Na3GdMn2O6 in P-1, triclinic / r2SCAN+U+rVV10 / magnetic moment 0.00 μB/formula unit
RuCo2Cu2Al5 in Amm2, orthorhombic / HSE12s (remark: another spin order may be lower) / total magnetic moment 3.19 μB per formula unit